Simulation summary

1. HfCo3BeB (P6/mmm): DFT-r2SCAN density ρ 9.86 g/cm^3, cohesive energy per atom 5.47 eV atom⁻¹, Fermi-level density of states 0.40 per eV per atom
2. tetragonal TaMo3 (P4/mmm): DFT-PBE ⟨vF⟩ 6.635 10⁵ m/s
3. anatase titanium(IV) oxide (I4_1/amd): DFT-r2SCAN density ρ 3.88 g/cm^3, cohesive energy per atom 6.78 eV atom⁻¹ [observed: density 3.84 g/cm³ (anatase), cohesive energy 6.5625 eV per atom (anatase, 0 K)]
4. CuZrTe2Cl6 (P-1): r2SCAN+rVV10 net magnetic moment μ 0.0 μB/atom
5. cubic Sr2MnScO6 (Fm-3m): DFT-r2SCAN net magnetic moment μ 0.4 μB/atom
6. tetragonal ordered Hf0.5Zr0.5C (P4/mmm): PET-OMAD-S (machine-learned potential) Voigt–Reuss–Hill shear modulus 147.3 GPa, E_Hill 362.6 GPa, largest normal-mode wavenumber at the simulation cell's Brillouin-zone center 547.7 cm^-1, energy relative to the composition-weighted average of ZrC and HfC in their Fm-3m forms 4.367 meV per atom, Voigt-Reuss-Hill Poisson ratio ν_VRH 0.231, longitudinal sound speed in the polycrystalline material 6.565 km/s
7. LaZn5 (P6/mmm): DFT-PBEsol c-axis resistivity scaling figure of merit (ρ0λ) 12.64 10⁻¹⁶ Ω m²
8. cubic Ba3PbSe4 (Pm-3m): DFT-PBEsol Voigt–Reuss–Hill shear modulus 22.31 GPa, E_Hill 56.95 GPa, largest normal-mode wavenumber at the simulation cell's Brillouin-zone center 133.6 cm^-1, Voigt-Reuss-Hill Poisson ratio ν_VRH 0.276, longitudinal sound speed in the polycrystalline material 3.532 km/s, S-wave velocity of the polycrystalline material 1.964 km/s
9. rutile germanium(IV) oxide, (100) surface, d_slab = 8.9 Å: DFT (LDA) valence band maximum below the vacuum level 8.6 eV
10. hexagonal GdRhSnH2 (P6_3/mmc): DFT-r2SCAN largest site-resolved magnetic moment 7.02 μB, net magnetization 1.20 T, modulus of the electron spin polarization P(EF) 15 %, min(E_non-FM) − EFM 14 meV per magnetic atom
11. BaPbLaFeO6 (P1): DFT-HSE06 E_form -2.2 eV atom⁻¹
12. trigonal Li2UN2 (P-3m1): DFT-r2SCAN (remark: the magnetic order is undecided) largest site-resolved magnetic moment 1.62 μB, net magnetization 0.00 T, modulus of the electron spin polarization P(EF) 0.0 %, min(E_non-FM) − EFM -2 meV per magnetic atom